Simulation summary

CaPb3Te4 [Pm-3m] by DFT-r2SCAN -> volume of the conventional unit cell (Z = 1) 275.3 Å³
MgCuAs [P63/mmc] by DFT-r2SCAN -> volume of the conventional unit cell 101.6 Å³, number of atoms in the cell 6, volume per atom 16.93 Å³
rutile-type iridium oxide by PET-MAD-S 1.6 (machine-learned potential) -> volume of the conventional unit cell 63.86 Å³, number of formula units Z 2
diamond cubic Si [Fd-3m] by MS2 -> volume of the conventional unit cell 160.4 Å³, number of atoms in the cell 8, volume per atom 20.05 Å³